| crystal | symmetry | functional | maximum principal index of refraction at λ = 1550 nm |
|---|---|---|---|
| BeSb2 | P4_12_12, no. 92 | r²SCAN with the gap of HSE06, with independent particles | 3.49 |